First-principles data

We ran r²SCAN on Ca6ZrO8 (Fm-3m) (NSP calculation) and found that its formation enthalpy is -3.3 eV/atom.
We ran rVV10 on a 2D sheet of TeAsCl (P3m1) (1 monolayer) and found that its formation enthalpy is -0.3 eV/atom.
We ran r²SCAN on Sm6NpO12 (R-3) and found that its formation enthalpy is -3.7 eV/atom.
When PbHgTe2 (C2/m) is calculated with r²SCAN, the formation enthalpy is -0.2 eV/atom.
When Cs3Rb2AuBi2 (R-3m) is calculated with r2SCAN+rVV10, the formation enthalpy is -0.6 eV/atom.
When 2H-CuScO2 (P63/mmc) is calculated with r²SCAN, the formation enthalpy is -2.6 eV/atom.
When MgZrCu2 (Fm-3m) is calculated with r²SCAN, the formation enthalpy is -0.2 eV/atom.
When LiTlPu2O8 (Cmmm) is calculated with r²SCAN, the formation enthalpy is -2.2 eV/atom.